Simulation summary

Task: estimate the r2SCAN+U result for Ba<sub>3</sub>CdCo<sub>2</sub>O<sub>6</sub> (Pnma).
Answer: unit cell volume 781.0 Å³ and number of atoms in the cell 48

Q: What does PBEsol give for CaLaNi<sub>2</sub>Si<sub>4</sub> (Amm2)?
A: The unit cell volume is 271.8 Å³, the number of atoms in the cell is 16 and the volume per atom is 16.98 Å³.

Task: estimate the PBEsol result for K<sub>2</sub>TaNbO<sub>6</sub> (Amm2).
Answer: unit cell volume 255.0 Å³ and number of formula units Z 2

Task: estimate the rVV10 result for SrAuIn<sub>2</sub>Ge (I4mm).
Answer: unit cell volume 262.5 Å³ and number of atoms in the cell 10

Task: estimate the r2SCAN+rVV10 result for TmWO<sub>3</sub>(PO<sub>4</sub>) (P2<sub>1</sub>).
Answer: unit cell volume (Z = 2) 258.8 Å³

Task: estimate the MACE-MPA-0 (machine-learned potential) result for TlTe (I4/mcm).
Answer: unit cell volume (16 atoms) 571.0 Å³

Task: estimate the PET-OMAD-S (machine-learned potential) result for L12 LaPb<sub>3</sub>.
Answer: unit cell volume (Z = 1) 118.0 Å³ and volume per atom 29.50 Å³

Q: What does PBEsol+D3 give for Zn<sub>2</sub>SO (P-4m2)?
A: The unit cell volume is 59.81 Å³ and the number of atoms in the cell is 4.

Q: What does PBEsol give for Hf3ZrIr4Ni4 (Cm)?
A: The unit cell volume (24 atoms) is 369.8 Å³.

Q: What does HSEsol give for K<sub>2</sub>AuBr<sub>3</sub>Cl (Amm2)?
A: The unit cell volume (Z = 2) is 448.7 Å³ and the volume per atom is 32.05 Å³.

Q: What does r2SCAN+rVV10 give for PdNiBi (P-62m)?
A: The unit cell volume (9 atoms) is 156.6 Å³.

Q: What does PBEsol give for LuPdAl (Pnma)?
A: The unit cell volume is 222.0 Å³ and the number of atoms in the cell is 12.